First-principles data

Within PBEsol, the (100) anti-K2NiF4-type K4OBr2 surface (film thickness 10.2 Å) is found to have a surface energy of 0.18 J/m².

the (010) Y2Po3 surface (space group Fddd) was studied in r²SCAN, where its surface energy equals 0.35 J/m².

Within r2SCAN+rVV10, the (121) facet of botallackite (dicopper chloride trihydroxide) (outermost layer 3 O, subsurface H3Cl) is found to have a surface energy of 0.52 J/m².

Within r²SCAN, the (001) AgPtGaO4 surface (space group Imma) (outermost layer a half layer of Ga, subsurface 2 O) is found to have a surface energy of 1.64 J/m².

The (011) surface of Fe5Ga3Ge2 (space group Cmcm) was studied in r²SCAN, where its surface energy equals 1.48 J/m².

Within r²SCAN, the (100) surface of BaMnCoP2 (space group I-4m2) (7.6 Å film) (remark: doubtful) is found to have a surface energy of 0.91 J/m².

Within r2SCAN+rVV10, the (100) surface of BiInTe (space group Pnma) (ending in InTe over Bi) is found to have a surface energy of 0.54 J/m².

the (010) BaHOBr surface (space group Pnma) (film thickness 6.5 Å) was studied in SevenNet-l3i5 (machine-learned potential), where its surface energy equals 0.28 J/m².

Within r2SCAN+rVV10, the (101) dihafnium silicide surface (space group I4/mcm) is found to have a surface energy of 2.57 J/m².

the (22-1) Cs2TlP7 surface (space group Cc) was studied in r2SCAN+rVV10, where its surface energy equals 0.23 J/m².

Within HSE06, the (11-20) surface of Nb2Ru (space group P-3m1) (9.0 Å film) (remark: doubtful: it includes the strain energy of another functional's geometry) is found to have a surface energy of 2.72 J/m².

the (101) La2SbN surface (space group P4/nmm) (outermost layer Sb, subsurface La) was studied in r2SCAN+rVV10, where its surface energy equals 1.12 J/m².

Within r2SCAN+rVV10, the (312) surface of CdSnSb2 (space group I-42d) is found to have a surface energy of 0.61 J/m².

the (01-13) Cd3Te2S surface (space group P3m1) was studied in r2SCAN+rVV10, where its surface energy equals 0.42 J/m².

the (210) BiMg2O4 surface (space group Fd-3m) was studied in r²SCAN, where its surface energy equals 1.05 J/m².

the (211) Cr5B3 surface (space group I4/mcm) (ISPIN = 1) was studied in r²SCAN, where its surface energy equals 3.84 J/m².

Within r²SCAN, the (101) BaNiGe surface (space group Pnma) (outermost layer Ba, subsurface BaGe) is found to have a surface energy of 0.66 J/m².

the (110) Nd3Au3Bi4 surface (space group I-43d) (outermost layer a half layer of Bi, subsurface NdAu) was studied in r2SCAN+rVV10, where its surface energy equals 1.09 J/m².

Within HSE06, the (11-20) surface of ScPdSi (space group P-6m2) (10.6 Å film) (remark: doubtful: it includes the strain energy of another functional's geometry) is found to have a surface energy of 1.67 J/m².

the (1-12) Pd3Ag6Au2 surface (space group P-1) was studied in r²SCAN, where its surface energy equals 1.06 J/m².

Within r2SCAN+rVV10, the (0001) germanium(II) telluride surface (space group R3m) is found to have a surface energy of 0.21 J/m².

Within r²SCAN, the (40-3) Ba8SrMg2 surface (space group C2/m) (outermost layer Ba2Mg, subsurface 2 Ba) is found to have a surface energy of 0.33 J/m².

Within r²SCAN, the (100) Pd3Au surface (space group I4/mmm) (film thickness 9.8 Å) is found to have a surface energy of 1.62 J/m².

The (113) surface of Y3Pd12Bi (space group P4/mmm) was studied in r²SCAN, where its surface energy equals 1.46 J/m².

Within r2SCAN+rVV10, the (21-31) surface of YGa3Te6 (space group P-31c) is found to have a surface energy of 0.35 J/m².

Within r²SCAN, the (221) surface of NbW3 (space group Pm-3n) is found to have a surface energy of 3.30 J/m².

Within PBEsol+D3(BJ), the (101) Cu2PS4 surface (space group I-42m) (film thickness 13.8 Å) (remark: doubtful: it includes the strain energy of another functional's geometry) is found to have a surface energy of 0.63 J/m².

the (001) ZnSi2O5 surface (space group Cmcm) (film thickness 4.9 Å) was studied in rigid-ion Morse (force field), where its surface energy equals 1.11 J/m².

Within r2SCAN+rVV10, the (100) germanium ditelluride surface (space group I-42d) is found to have a surface energy of 0.39 J/m².

The (101) surface of Sc3Se2S2 (space group C2/m) was studied in r2SCAN+rVV10, where its surface energy equals 0.74 J/m².

Within r2SCAN+rVV10, the (120) α-beryllium dibromide surface (outermost layer Br, subsurface Be2Br2) is found to have a surface energy of 0.11 J/m².

Within r²SCAN, the (201) V3B2 surface (space group P4/mbm) (outermost layer B, subsurface V) is found to have a surface energy of 3.49 J/m².